{"formula": "VCrIr3", "sg": "No. 2", "xc": "r2SCAN", "absolute local spin moment on Cr including SOC [Bohr magnetons]": 2.35}
{"formula": "Hf2SnF11", "sg": "No. 72", "xc": "r2SCAN", "absolute local spin moment on Sn including SOC [Bohr magnetons]": 0.27}